Computed values

DFT-r2SCAN gives La$_3$GaSn$_6$ in Cmmm a cell volume V of 564.6 Å³ and a number of formula units Z of 2.
DFT-r2SCAN predicts that zinc blende tin carbide has a conventional cell volume (8 atoms) of 128.9 Å³ and a volume per atom of 16.11 Å³.
DFT-r2SCAN predicts that Ca$_2$Hg in Pnma has a conventional cell volume (12 atoms) of 373.7 Å³.
DFT-r2SCAN gives Ca$_2$MnRh$_2$ in Immm a cell volume (10 atoms) of 206.0 Å³ and a volume per atom of 20.60 Å³.
optB86b-vdW gives Mg$_4$LaGa$_3$ in P4/mmm a unit cell volume (Z = 1) of 178.7 Å³.
DFT-r2SCAN predicts that 3R-LaCuO$_2$ has a conventional cell volume (hexagonal axes) of 217.1 Å³ and a number of atoms in the cell of 12.
DFT-r2SCAN gives Mg$_6$AuZn$_2$ in P$\bar{3}$m1 a unit cell volume (Z = 1) of 170.5 Å³.
r2SCAN-L gives AgAuSn in R$\bar{3}$m a unit cell volume (hexagonal axes, Z = 6) of 400.8 Å³ and a volume per atom of 22.27 Å³.
DFT-r2SCAN predicts that CoNiBe$_2$ in P4/mmm has a unit cell volume (Z = 1) of 34.24 Å³ and a volume per atom of 8.560 Å³.
DFT-r2SCAN predicts that SrAg$_5$ in F$\bar{4}$3m has a unit-cell volume (24 atoms) of 500.7 Å³.
DFT-r2SCAN gives TiCoCuIr in F-43m (remark: doubtful) a volume of the conventional unit cell (16 atoms) of 211.2 Å³.
DFT-PBE predicts that CSi$_{11}$ in Cm has a conventional cell volume of 444.2 Å³ and a number of formula units Z of 2.
DFT (LDA) gives Zr2SiGeO8 in I-4m2 a cell volume V of 266.9 Å³ and a number of formula units Z of 2.
DFT-r2SCAN gives Pd$_2$Pt$_2$Cu$_5$Au$_{11}$ in P4/mmm a volume of the unit cell (20 atoms) of 310.8 Å³.
DFT-r2SCAN predicts that Nb$_4$SO$_7$ in R3 has a cell volume V (hexagonal axes, 36 atoms) of 408.4 Å³.
PBE+D3(BJ) predicts that ordered ZrSe$_{1.5}$Te$_{0.5}$ in P3m1 has a cell volume V (6 atoms) of 152.5 Å³ and a volume per atom of 25.42 Å³.
DFT-r2SCAN predicts that Bi$_5$Pt$_2$O$_{12}$ in C2/m has a unit cell volume (38 atoms) of 552.5 Å³ and a volume per atom of 14.54 Å³.
DFT-PBE predicts that SnGe$_2$S$_3$ in Cm has a volume of the unit cell of 283.0 Å³ and a number of atoms in the cell of 12.
MACE-MPA-0 (machine-learned potential) predicts that Ti$_6$O$_2$N in P4$_2$/mnm has a volume of the conventional unit cell of 222.2 Å³, a number of atoms in the cell of 18 and a volume per atom of 12.34 Å³.
r2SCAN+rVV10 predicts that KTiPSe5 in C2/m has a conventional cell volume of 881.0 Å³ and a number of atoms in the cell of 32.
r2SCAN+rVV10 gives zirconium dibromide (ZrBr$_2$) in C2/m a conventional cell volume of 311.3 Å³ and a number of formula units Z of 4.
DFT-PBEsol predicts that MgNbFe$_4$ in F$\bar{4}$3m has a unit cell volume (Z = 4) of 302.4 Å³.
PBE+D3 predicts that Ag4V2O7 in Pbca (remark: it relaxed far from the starting structure) has a cell volume (Z = 16) of 2887 Å³ and a volume per atom of 13.88 Å³.
DFT-r2SCAN gives Y12Zn6Sn in Im-3 a unit cell volume (38 atoms) of 1009 Å³.
r2SCAN+D4 gives Y$_4$As$_3$ in R$\bar{3}$m a unit cell volume (hexagonal axes, Z = 3) of 558.8 Å³.
optPBE-vdW gives ZrCu2Si2 in Fmmm a volume of the conventional unit cell of 295.0 Å³, a number of atoms in the cell of 20 and a volume per atom of 14.75 Å³.
DFT-PBEsol gives MoW$_2$RuCN in Imm2 a conventional cell volume of 142.0 Å³ and a number of atoms in the cell of 12.
PBEsol+U gives MgCu$_2$SiO$_3$Se in Cm a unit-cell volume (16 atoms) of 221.4 Å³.
DFT-r2SCAN predicts that Ni$_3$Co$_2$Se$_8$ in C2/m has a unit-cell volume of 460.5 Å³ and a number of atoms in the cell of 26.
DFT-r2SCAN predicts that SrMg$_3$SiN$_4$ in I4$_1$/a has a volume of the conventional unit cell of 1809 Å³ and a number of formula units Z of 16.
SevenNet-0 (machine-learned potential) gives TiAlSe$_3$ in Pnma a conventional cell volume (20 atoms) of 408.4 Å³.
DFT-r2SCAN gives RbTlC$_4$O$_4$ in C2/m a unit cell volume of 352.0 Å³ and a number of formula units Z of 2.